Within DFT (r2SCAN), the (0001) surface plane of D019 Fe3Ge (outermost layer Fe3Ge, subsurface Fe3Ge) is found to have a specific surface energy of 1.64 J/m^2.
The (11-1) surface plane of alpha-SrSiO3 [#15] was studied in DFT (r2SCAN), where its specific surface energy equals 0.84 J/m^2.
The (221) surface plane of cubic Ir4Sc3PaSb4 [#215] was studied in DFT (r2SCAN), where its specific surface energy equals 1.35 J/m^2.
The (111) surface plane of cubic Pd6NbCa [#225] was studied in DFT-PBEsol, where its specific surface energy equals 1.70 J/m^2.
Within PET-MAD-S 1.6 (machine-learned potential), the (11-20) surface plane of ZnSiO3 ilmenite (7.1 Å slab) is found to have a specific surface energy of 1.29 J/m^2.
The (311) surface plane of cubic PdLi3 [#225] was studied in DFT (r2SCAN) (remark: perhaps lowered by a distortion), where its specific surface energy equals 0.73 J/m^2.
Within PBEsol+SOC, the (110) surface of NpSb2 [Cmce] (4.3 Å film) is found to have a specific surface energy of 0.73 J/m^2.
The (11-20) surface plane of rhombohedral NiPdCo3 [#160] (6.4 Å slab) was studied in EAM (force field), where its specific surface energy equals 1.99 J/m^2.
Within DFT (r2SCAN), the (210) surface plane of tetragonal RuTa4 [#87] is found to have a specific surface energy of 2.79 J/m^2.
Within r2SCAN+U, the (01-12) surface plane of rhombohedral MoAl3O6 [#155] is found to have a specific surface energy of 2.10 J/m^2.
The (011) surface of Ca3WO6 [P21/c] was studied in DFT (r2SCAN), where its specific surface energy equals 1.23 J/m^2.
Within r2SCAN+rVV10, the (10-10) surface of Sr3Mg2Cu2Sb4 [P-3m1] (ending in half a plane of Sr over MgCuSb2) is found to have a specific surface energy of 1.02 J/m^2.
Within r2SCAN+rVV10, the (101) surface of Zn2GeTe4 [I-42m] is found to have a specific surface energy of 0.40 J/m^2.
Within DFT (r2SCAN), the (111) surface plane of cubic AlIrOsTi [#216] (remark: may be polar) is found to have a specific surface energy of 3.45 J/m^2.
The (010) surface plane of monoclinic TiZnDy2O6 [#6] was studied in DFT (r2SCAN), where its specific surface energy equals 1.25 J/m^2.
The (100) surface plane of tetragonal Zr3Sb [#82] (outermost layer Zr, subsurface Sb) was studied in DFT (r2SCAN), where its specific surface energy equals 1.64 J/m^2.
Within DFT (r2SCAN), the (101) surface plane of orthorhombic GaBiO3 [#54] is found to have a specific surface energy of 0.69 J/m^2.
Within DFT (r2SCAN), the (10-14) surface of ilmenite-type MgSnO3 [R-3] is found to have a specific surface energy of 1.31 J/m^2.
The (40-1) surface plane of monoclinic GeSiH3 [#12] was studied in r2SCAN+rVV10, where its specific surface energy equals 0.12 J/m^2.
The (10-10) surface plane of hexagonal SnPt was studied in DFT-PBEsol, where its specific surface energy equals 1.11 J/m^2.
The (10-1) surface plane of monoclinic Al6TeO12 [#12] was studied in DFT (r2SCAN), where its specific surface energy equals 1.56 J/m^2.
The (0001) surface plane of rhombohedral AlSe [#166] was studied in r2SCAN+rVV10, where its specific surface energy equals 0.12 J/m^2.
The (013) surface plane of orthorhombic MgYbGe [#62] was studied in DFT (r2SCAN), where its specific surface energy equals 1.00 J/m^2.
The (100) surface of VSbO5 [C2/c] was studied in r2SCAN+rVV10, where its specific surface energy equals 0.88 J/m^2.
The (110) surface plane of cubic Zn26MgO27 [#216] was studied in DFT (r2SCAN), where its specific surface energy equals 1.16 J/m^2.
The (112) surface plane of tetragonal Ga4CuIr3Sr2 [#115] (outermost layer IrGa, subsurface Sr2IrCuGa2) was studied in DFT (r2SCAN), where its specific surface energy equals 1.09 J/m^2.
The (221) surface plane of cubic AgCs2SbCl6 was studied in r2SCAN+rVV10, where its specific surface energy equals 0.32 J/m^2.
The (111) surface plane of tetragonal Bi2TlNa [#123] was studied in DFT (r2SCAN), where its specific surface energy equals 0.23 J/m^2.
The (102) surface plane of tetragonal InHg2AgTe4 [#111] was studied in DFT (r2SCAN), where its specific surface energy equals 0.22 J/m^2.
Within DFT-PBEsol, the (211) surface plane of tetragonal Hf3Ge2 [#127] is found to have a specific surface energy of 1.96 J/m^2.
Within DFT (r2SCAN), the (100) surface plane of cubic In5CaO8 [#216] (outermost layer a half-occupied layer of In, subsurface 2 O) is found to have a specific surface energy of 0.72 J/m^2.
Within DFT (r2SCAN), the (11-22) surface of AlB2-type VB2 [P6/mmm] is found to have a specific surface energy of 2.38 J/m^2.